rhombohedral HgPbNa2Cl6 (R3) | r²SCAN+rVV10 shifted to the HSE06 gap | onset of direct absorption at 1 per μm: 3.81 eV | theoretical onset above band gap: 0.39 eV | onset of direct absorption at 10 per μm: 3.81 eV | direct absorption at 589 nm: 0.00 per μm | efficiency of an ideal solar cell 0.5 μm thick by direct absorption: 0.2 %
α-FeSO4 (Cmcm) | r²SCAN+U shifted to the HSE06 gap | onset of direct absorption at 1 per μm: 4.28 eV | theoretical onset above band gap: 0.34 eV | onset of direct absorption at 10 per μm: 6.11 eV | direct absorption at 589 nm: 0.00 per μm | efficiency of an ideal solar cell 0.5 μm thick by direct absorption: 0.0 %
trigonal Bi3PoCl7 (P3m1) | r²SCAN+rVV10 shifted to the HSE06 gap | onset of direct absorption at 1 per μm: 3.26 eV | theoretical onset above band gap: 0.37 eV | onset of direct absorption at 10 per μm: 3.35 eV | direct absorption at 589 nm: 0.00 per μm | efficiency of an ideal solar cell 0.5 μm thick by direct absorption: 2.2 %
rhombohedral ZnCN2 (R-3m) | r²SCAN shifted to the HSE06 gap | onset of direct absorption at 1 per μm: 5.29 eV | theoretical onset above band gap: 1.86 eV | onset of direct absorption at 10 per μm: 5.50 eV | direct absorption at 589 nm: 0.00 per μm | efficiency of an ideal solar cell 0.5 μm thick by direct absorption: 0.0 %